PW91 gives rutile-type tungsten(IV) oxide a cell volume V of 67.79 Å³ and a number of formula units Z of 2. r2SCAN+rVV10 gives SiGe3 in R3m a cell volume V (hexagonal axes) of 524.6 Å³ and a number of atoms in the cell of 24. EAM (force field) gives intermetallic TiTa in #65 a cell volume V of 71.46 Å³ and a number of atoms in the cell of 4. PET-OMAD-S (machine-learned potential) predicts that potassium trichlorocadmate (KCdCl₃) in #221 has a cell volume V (5 atoms) of 137.1 Å³. GGA-PBEsol predicts that intermetallic Li₃LaAg₄ in #229 has a cell volume V (Z = 2) of 314.7 Å³ and a volume per atom of 19.67 Å³. mBEEF predicts that calcium zinc oxide (Ca₂ZnO₃) in #164 has a cell volume V (6 atoms) of 76.16 Å³ and a volume per atom of 12.69 Å³. GGA-PBEsol predicts that hexagonal niobium diboride has a cell volume V (3 atoms) of 27.28 Å³. GGA-PBEsol gives GeInSbTe₄ in #119 a cell volume V (14 atoms) of 421.5 Å³. r²SCAN gives FeMo5Ge2 in P-4m2 a cell volume V (8 atoms) of 117.6 Å³. r2SCAN+rVV10 predicts that gold thallium bromide (AuTlBr₄) in #12 has a cell volume V (Z = 2) of 388.8 Å³. GGA-PBEsol predicts that gallium aluminum nitride (Ga₅AlN₆) in #157 has a cell volume V of 134.5 Å³ and a number of formula units Z of 1. PET-OMat-S (machine-learned potential) predicts that magnesium cadmium sulfide (MgCd₃S₄) in #6 has a cell volume V (8 atoms) of 203.0 Å³.